FrNa2AsSe4 [I-42m], on the lattice of FrNa2AsS4 | TASK | calculated energy band gap 2.09 eV
Na2AgAuTe2 [Ama2] | hybrid DFT (HSE06) | calculated energy band gap 0.42 eV
SnMg₃STe₃ [Cm] | LDA (VWN) (remark: doubtful: the gap is so narrow that the bands may be crossed or inverted) | calculated energy band gap 0.13 eV
Sn₁₅Ti₈SrO₃₂ [Cm] | r2SCANh | calculated energy band gap 1.81 eV
TaAg2In [P2/m] | hybrid DFT (HSE06) | calculated energy band gap 0.00 eV
Sn₃Fe₂ZnCu₆S₁₂ [I4̄] | hybrid DFT (HSE06) | calculated energy band gap 1.39 eV
GeH3Cl [Cmc21], at 6 GPa | HISS | calculated energy band gap 6.34 eV
W2VSnSe8 [P3m1], on the lattice of W2VSnS8 | hybrid DFT (HSE06) | calculated energy band gap 0.00 eV
BaSeO₃ (barium selenite) [Pnma] | hybrid DFT (HSE06) | calculated energy band gap 5.45 eV
AlCd₃ScO₆ [R3m] | evGW@r2SCAN | calculated energy band gap 2.44 eV
PuAgCs₂I₆ [C2/m] | hybrid DFT (HSE06) | calculated energy band gap 2.64 eV
PaThBiO₆ [Imm2] | hybrid DFT (HSE06) | calculated energy band gap 3.89 eV
Nb₄K₄B₇AsO₂₄ [P1] | hybrid DFT (HSE06) | calculated energy band gap 4.45 eV
SrLiN [P4₂/mmc] | hybrid DFT (HSE06) | calculated energy band gap 1.14 eV
ZrCuKTe₂Se [Cmcm] | hybrid DFT (HSE06) | calculated energy band gap 0.34 eV
Ni(NO3)2·6H2O [P-1] | hybrid DFT (HSE06) | calculated energy band gap 5.01 eV
Au2Bi3 [P63/mmc] | HISS | calculated energy band gap 0.00 eV
AuPd₂Sc [P4/mmm] | DFT (r2SCAN) | calculated energy band gap 0.00 eV
α-InCl [P213] | AM05 | calculated energy band gap 2.12 eV
RbSn2Cl5 [I4/mcm] | hybrid DFT (HSE06) | calculated energy band gap 3.78 eV
MgSbO2F [P21/m] | hybrid DFT (HSE06) | calculated energy band gap 4.48 eV
ordered MgAg₂SiSe₂.₅S₁.₅ [P1] | hybrid DFT (HSE06) | calculated energy band gap 2.09 eV
orthorhombic tridymite (silicon(IV) oxide) [C222₁], -3% [001] uniaxial strain | hybrid DFT (HSE06) | calculated energy band gap 7.48 eV; vs experiment: unstrained SiO2 (amorphous, fused silica): band gap = 9.0 eV (298 K)
MgNi2O3 [Immm] | hybrid DFT (HSE06) | calculated energy band gap 3.54 eV